{"formula": "CuFeSe2", "sg": "P-42m", "xc": "MS2", "unit cell volume (8 atoms) [Å³]": 165.6}
{"formula": "O4 V1 Zn2", "sg": "No. 74", "xc": "HSE", "unit cell volume (28 atoms) [Å³]": 296.5}
{"formula": "Bi1 Pt1 Te1", "sg": "No. 31", "xc": "HSE", "unit cell volume [Å³]": 156.0, "number of formula units Z": 2}
{"formula": "Be1 Cd1 Hg1 S3", "sg": "No. 156", "xc": "MACE-MPA-0 (machine-learned potential)", "unit cell volume [Å³]": 134.1, "number of formula units Z": 1, "volume per atom [Å³]": 22.34}
{"formula": "Al1 Ta5", "sg": "No. 65", "xc": "MS-PBEl", "unit cell volume (12 atoms) [Å³]": 209.1, "volume per atom [Å³]": 17.42}
{"formula": "B2 Fe1 Mn1", "sg": "No. 119", "xc": "GGA-PBEsol", "unit cell volume (Z = 4) [Å³]": 126.7}
{"formula": "Co1 Cu3 Nb4 Ta4 Ti4", "sg": "No. 215", "xc": "HSE", "remark": "doubtful: the cells may be in different spin or electronic states, so their differences needn't come from the stated change", "unit cell volume (16 atoms) [Å³]": 258.8, "volume per atom [Å³]": 16.18}
{"formula": "Al1 Ir6 Zn3 Zr2", "sg": "No. 71", "xc": "PET-OMat-S (machine-learned potential)", "unit cell volume (Z = 2) [Å³]": 365.8, "volume per atom [Å³]": 15.24}
{"formula": "CsZnCl3", "sg": "P63/mmc", "xc": "r2SCAN+rVV10", "unit cell volume [Å³]": 265.8, "number of formula units Z": 2, "volume per atom [Å³]": 26.58}
{"formula": "Cu1 Sb1 Sn1 Te1", "sg": "No. 160", "xc": "r²SCAN", "unit cell volume (hexagonal axes, Z = 3) [Å³]": 360.9}
{"formula": "Bi2InS4", "sg": "Pbam", "xc": "r2SCAN+rVV10", "unit cell volume [Å³]": 337.1, "number of formula units Z": 2}
{"formula": "C2 Sn1 Ta1 Y2", "sg": "No. 194", "xc": "r²SCAN", "unit cell volume [Å³]": 209.6, "number of atoms in the cell": 12}
{"formula": "Cr2 Si2 Y1", "sg": "No. 139", "xc": "r²SCAN", "unit cell volume (Z = 2) [Å³]": 169.6}
{"formula": "Br2 Mg1 P2 Y2", "sg": "No. 160", "xc": "PET-OMat-S (machine-learned potential)", "unit cell volume (hexagonal axes, 42 atoms) [Å³]": 1222, "volume per atom [Å³]": 29.10}
{"formula": "Ag2 Br6 Pt1", "sg": "No. 87", "xc": "r2SCAN+rVV10", "unit cell volume [Å³]": 481.3, "number of atoms in the cell": 18}
{"formula": "B2 Lu1 O6 Y1", "sg": "No. 148", "xc": "GGA-PBE", "unit cell volume (hexagonal axes, 30 atoms) [Å³]": 355.5, "volume per atom [Å³]": 11.85}